DFT results

Q: What does r²SCAN give for Si replacing Al adjacent to an Al vacancy (Si_Al–V_Al) in alpha-aluminum oxide (remark: Si_Al–v_Al(-4) may not be converged; Si_Al–v_Al can rearrange into a lower defect; v_Al can rearrange into a lower defect)?
A: The E_bind (Si_Al′ + V_Al′′′ → (Si_Al-V_Al)′′′′, energy cost of separating the pair) is -0.28 eV.

Q: What does r2SCAN with HSE06 band edges give for S vacancy in Y2ScInS6 [R3] (site 9b at 0.04 0.68 0.27, in the growth that favours it most) (remark: further charges may be stable)?
A: The formation energy with the Fermi level at midgap is 1.24 eV.

Q: What does r²SCAN give for Zr2Cd [I4/mmm, no. 139]?
A: The average Bader volume of Zr is 20.5 Å³ and the average Bader volume of Cd is 25.4 Å³.

Task: estimate the DFT-LDA result for InGa2N3 [Imm2, no. 44] ((100) biaxial strain, ε = +2%).
Answer: cell volume per atom 12.6 Å³/atom